DFT results

We ran r²SCAN+rVV10 on LiTh4Sb2Te3 [P63/mmc] and found that its net moment per formula unit is 0.00 μB.
When MnCu2Ga [P4/mmm, no. 123] is calculated with r²SCAN-L (remark: not the ground state; doubtful: it relaxed to a cell whose proportions differ from the given one's by over 8%), the total spin moment is 3.00 μB per formula unit.
When Pt3Ni2Au [P4/mmm] is calculated with vdW-DF-C09, the M_tot per f.u. is 1.79 μ_B.
When Pt2RhCo4Ni [P4/mmm, no. 123] is calculated with r2SCAN (remark: another spin order may be lower), the magnetic moment is 10.6 μB/formula unit.
When Mn6Sn2B [P-3m1, no. 164] is calculated with r2SCAN, the magnetic moment is 0.00 μB per formula unit.
We ran HSE06 on TmFeO3 [Pnma] (remark: in its own antiferromagnetic order; 4f moments left out) and found that its total spin moment per formula unit is 0.00 μB.
When CoNi [Pmma, no. 51] is calculated with r2SCAN, the total magnetic moment is 2.65 μB/formula unit.
We ran r2SCAN on LaCoNiAl5 [Imm2, no. 44] and found that its net magnetic moment is 0.00 μB/formula unit.
When BeIn2S4 [I-4] is calculated with r²SCAN+rVV10, the net magnetic moment is 0.00 μB/formula unit.
When Mo2IrCo2Pt3 [Pmm2, no. 25] is calculated with PBEsol (remark: another spin order may be lower), the net magnetic moment is 3.41 μB per formula unit.
When K2Dy4Cu4S9 [C2/m, no. 12] is calculated with r²SCAN+rVV10 (remark: 4f moments left out), the total magnetic moment is 0.00 μB per formula unit.
We ran r2SCAN on Ta2Ni3Ge [P6_3/mmc, no. 194] and found that its total magnetic moment is 3.0 μB/formula unit.
When V3Cu2 [I4/mmm, no. 139] is calculated with r2SCAN, the total magnetic moment is 0.00 μB per formula unit.
We ran r²SCAN+rVV10 on Na2CeSnCl8 [P2/m] and found that its net magnetic moment is 1.49 μB/formula unit.
We ran r2SCAN on YMn7Co16Al8 [Fm-3m, no. 225] and found that its total magnetic moment is 0.00 μB/formula unit.
We ran r2SCAN on LuNiIr [Imma, no. 74] and found that its net magnetic moment is 0.00 μB/formula unit.
When cubic CaRuO3 [Pm-3m] is calculated with RPBE (remark: another spin order may be lower), the M_tot is 2.00 μB per formula unit.
We ran r2SCAN on Sr10Ni5O19 [C2/m, no. 12] (remark: the magnetic order is undecided) and found that its magnetic moment is 2.86 μB per formula unit.
When K2AgCuF6 [C2/m, no. 12] is calculated with r2SCAN, the magnetic moment is 0.00 μB/formula unit.
We ran r2SCAN on In2Ti3TeO12 [C2, no. 5] and found that its M_tot is 0.00 μB per formula unit.
We ran PBE+U on Li4FeTe3O12 [P2, no. 3] (remark: another spin order may be lower) and found that its total spin moment is 4.34 μB per formula unit.
When Co13Pt3 [Pmm2, no. 25] is calculated with r2SCAN, the net magnetic moment is 25.21 μB per formula unit.
We ran r2SCAN on ureyite (NaCrSi2O6) and found that its M_tot per f.u. is 3.0 μ_B.
We ran r²SCAN+rVV10 on GeSi3C4 [P3m1, no. 156] and found that its net magnetic moment is 0.00 μB/formula unit.